Computed values

Task: estimate the r²SCAN + spin-orbit coupling result for holes in orthorhombic Rb2SnO2 [No. 19].
Answer: maximum power factor per unit relaxation time (PF/τ) at room temperature 4.7 ×10¹⁰ W/(m K² s), maximum power factor per unit relaxation time (PF/τ) at 600 K 9.5 ×10¹⁰ W/(m K² s) and maximum power factor per unit relaxation time (PF/τ) at 900 K 12 ×10¹⁰ W/(m K² s)

Task: estimate the r²SCAN with HSE06 band edges result for Li(Zn) in triclinic AgZn3GaS5 [No. 1] (site at 0.01 0.79 0.41, multiplicity 1, Wyckoff letter a) (remark: further charges may be stable).
Answer: unpaired electron count at charge 0 1 and unpaired electron count at charge -1 0.00

Q: What does r²SCAN+rVV10 give for tetragonal Cs2Sc2Sb2S [No. 139] (remark: metallic, and in good metals electrons carry most of the heat)?
A: The K/G is 1.77, the longitudinal sound velocity is 3.41 km/s, the transverse speed of sound is 1.94 km/s, the average sound speed v_avg is 2.16 km/s, the characteristic Debye temperature Θ is 199 K and the κ_min is 0.39 W m-1 K-1.

Q: What does r2SCAN give for triclinic Sr4Sn4O11 [No. 1]?
A: The spontaneous polarisation is 22.8 μC/cm², the barrier height for polarisation switching, upper bound is 31.1 meV/atom, the upper limit on the depth of the polar energy well is 31.1 meV/atom, the ideal polarisation reversal field (upper limit) is 24.0 MV/cm and the E_nonpolar − E_polar is 31.1 meV/atom.

Q: What does LDA give for Fe2PtMnNi4 [P4/mmm]?
A: The mL (most magnetic element) is 0.016 μ_B, the Poisson's ratio (Hill) is 0.285, the polycrystalline longitudinal sound velocity is 5.583 km/s, the isotropic aggregate VS is 3.063 km/s and the Debye characteristic temperature from elastic data is 457.6 K.

Task: estimate the LDA result for GeTe3 [P4/mmm].
Answer: volume per atom 28.9 Å3/atom

Task: estimate the r²SCAN+rVV10 result for ThPoO [P4/nmm].
Answer: electron DOS effective mass 0.87 m_0, effective density of states at the conduction band edge at room temperature 2e+19 per cm³, spacing of the two lowest CBs 0.49 eV, effective mass (holes) 0.36 m_0, hole density-of-states effective mass 1.0 m_0 and VB effective density of states at room temperature 2.6e+19 per cm³

Q: What does HSE06 give for Te(Zn) in monoclinic CdZn2Te3 [No. 9] (site at 0.0 0.42 0.0, multiplicity 4, Wyckoff letter a)?
A: The E(2-/1-) - E_VBM is 1.58 eV and the E_CBM - E(2-/1-) is 0.43 eV.